- (132)-oriented Sc4ZrAu5 surface in P4/m: DFT-r2SCAN surface energy 1.37 J/m²
- MgCd4Se5 in I-4, Al on Mg's site, in the growth that favours it most: r2SCAN+rVV10 with HSE06 band edges formation energy with Fermi level at valence band top (charge +1) -1.65 eV, formation energy with Fermi level at valence band top (charge 0) 0.27 eV